When the vacancy–magnesium complex (Va_{O}–Mg_{Hf}) in monoclinic hafnium(IV) oxide [#14] is calculated with HSE (remark: the host may rearrange around Mg_Hf–v_O(+2); the host may rearrange around Mg_Hf(+2)), the binding energy (positive if they attract) (Fermi level at the host's own trapped hole's level) is 0.52 eV.